1. CoSbSn [No. 216]: r2SCAN DOS at the Fermi level 0.51 per eV per atom
2. BaNbO₆Sb [No. 163], N(O) center: r2SCAN with HSE06 band edges unpaired electron number in the q = +3 state 0.00, unpaired electron number in the q = +2 state 1, unpaired electron number in the q = +1 state 0.00, unpaired electron number in the q = 0 state 1, unpaired electron number in the q = -1 state 0.00
3. ScAl7N8 [Cm], Mg on Sc's site, in the growth that favours it most: r2SCAN with HSE06 band edges (remark: further charges may be stable) formation energy with the Fermi level at midgap -0.67 eV
4. Sr3Au2Ge4 [C2/m]: r2SCAN Au 5d orbital occupancy per atom 9.7, centroid of the occupied Au 5d PDOS (E_F = 0) -5.05 eV, Ge 4s orbital occupancy per atom 1.6, centroid of the occupied Ge 4s PDOS (E_F = 0) -8.58 eV, Ge 4p orbital occupancy per atom 3.4, centroid of the occupied Ge 4p PDOS (E_F = 0) -2.64 eV
5. rock-salt strontium sulfide, O(S) center, in the growth that favours it most: r2SCAN+rVV10 with HSE06 band edges formation energy with the Fermi level at midgap 0.98 eV
6. Ca₃N₇P₃ [No. 13], CB electrons: HSE06+SOC largest ratio of power factor to scattering time at 300 K 11 ×10¹⁰ W/(m K² s), largest ratio of power factor to scattering time at 600 K 22 ×10¹⁰ W/(m K² s), largest ratio of power factor to scattering time at 900 K 27 ×10¹⁰ W/(m K² s)
7. defect chalcopyrite zinc gallium selenide, F(Se) center: HSE06 charge-state transition level (+1/−1) referenced to the VBM 1.85 eV, charge-state transition level (+1/−1) under the CBM 0.66 eV
8. Se₆Ti₃V [No. 148]: HSE06 theoretical band gap E_g 0.52 eV
9. C₃H₆O [No. 14]: r2SCAN+rVV10 theoretical band gap E_g 3.92 eV
10. InCr3VTe8 [R3m]: r2SCAN+rVV10 μ_0M 0.32 T, spin polarization P at the Fermi energy 90 %
11. NPdSr₂Zn [No. 11]: r2SCAN DOS at the Fermi level 0.42 per eV per atom
12. CaYAlO4 [I4mm]: r2SCAN largest linear electro-optic coefficient 2.80 pm/V, largest product of the cubed refractive index and the Pockels coefficient 21.5 pm/V, highest n³r normalized by the relative permittivity in the field direction 1.37 pm/V